orthorhombic potassium yttrium pentafluoride [Pnma] / r2SCAN / energy above the ground-state hull: 0.0 meV/atom / cohesive energy: 5.05 eV per atom / density: 3.41 g cm⁻³ [expt.: K2YF5 (Pnma): density 3.1 g/cm³ (Pr-doped)]
orthorhombic Fr2NaGaP2 [Ibam] / r²SCAN+rVV10 / energy above the ground-state hull: 0.0 meV/atom / density: 5.57 g cm⁻³ / ΔHf (incl. SOC): -0.588 eV per atom
orthorhombic C4H2N2O4 [P212121] / r²SCAN+rVV10 / energy above the ground-state hull: 176 meV/atom / cohesive energy: 5.35 eV per atom / density: 2.07 g cm⁻³
monoclinic CaYbI4 [C2/m] / r²SCAN+rVV10 / energy above the ground-state hull: 0.0 meV/atom / cohesive energy: 3.51 eV per atom / density: 5.03 g cm⁻³ / ΔHf (incl. SOC): -1.758 eV per atom